Simulation summary

When rhombohedral B2Mg2N [R-3m] is calculated with r2SCAN, the cell volume V (hexagonal axes) is 151.2 Å³ and the number of formula units Z is 3.
When Mg3PdGa [Pmmn] is calculated with r2SCAN, the unit-cell volume (10 atoms) is 187.8 Å³ and the volume per atom is 18.78 Å³.
When BaMoF6 [R-3m] is calculated with PET-OMat-S (machine-learned potential), the volume of the unit cell (hexagonal axes, 24 atoms) is 381.5 Å³.
When cubic In2Rh4Sb3Ta3 [P-43m] is calculated with r²SCAN+rVV10, the cell volume V is 235.3 Å³ and the number of atoms in the cell is 12.
When PbCdSnS3 [P3m1] is calculated with PBEsol, the volume of the unit cell (Z = 1) is 137.9 Å³.
When Ti2P [Pnma] is calculated with r2SCAN, the unit-cell volume is 176.4 Å³, the number of formula units Z is 4 and the volume per atom is 14.70 Å³.
We ran GFN1-xTB (tight binding) on tetragonal CoNi3Si8 [P4/mmm] and found that its conventional cell volume is 174.9 Å³ and its number of atoms in the cell is 12.
We ran HSE06 on delafossite CuO2Sc [R-3m] and found that its unit cell volume (hexagonal axes, 12 atoms) is 154.5 Å³.